First-principles data

According to r2SCAN+D3(BJ)-ATM, BaCaHfSnO6 (space group I-4) has a cell volume of 269.0 Å³ and a number of formula units Z of 2.